{"formula": "orthorhombic FeAl3Si2 (001)/hexagonal SrCuAs (10-10)", "xc": "r2SCAN+rVV10", "shortest film–substrate distance [Å]": 2.29, "interfacial dipole [eV]": 1.14}
{"formula": "BaAu2S2", "sg": "I41/amd", "case": "(001) surface, ending in half a plane of BaS2 over 2 Au, from the bulk band edges", "xc": "HSE06 hybrid DFT", "E_vac − E_VBM [eV]": 5.2}
{"formula": "rhombohedral Y2C (10-14)/monoclinic CuAl (11-2), lattice match 3", "xc": "r2SCAN+rVV10", "work of separation (WoS) [J m-2]": 2.52, "shortest film–substrate distance [Å]": 1.93, "contact potential [eV]": -1.46}
{"formula": "C9H14Br4", "sg": "P-1, triclinic", "xc": "r2SCAN+rVV10", "hull distance [meV per atom]": 92, "E_coh [eV/atom]": 4.11, "ρ_calc [g/cc]": 2.46}
{"formula": "tetragonal cerium dicarbide", "xc": "r2SCAN0", "spin contribution to the Ce magnetic moment [Bohr magnetons]": 0.96, "experiment": "ordered moment = 1.74 μB (tetragonal, for Ce, 4.2 K)"}
{"formula": "ScNb3O8", "sg": "P-4m2, tetragonal", "xc": "r2SCAN meta-GGA", "volume [Å³/atom]": 13}
{"formula": "Ra2Ca2Bi2O", "sg": "I4/mmm", "xc": "r2SCAN+rVV10", "∂E_g/∂p [meV/GPa]": -67.7, "computed band gap volume deformation potential [eV]": 2.62, "computed derivative of the smallest direct gap with respect to ln V [eV]": 2.62, "hydrostatic bulk modulus [GPa]": 38.7}
{"formula": "farringtonite tribasic magnesium phosphate", "xc": "r2SCAN meta-GGA", "second-order elastic constant C46 [GPa]": -2.3}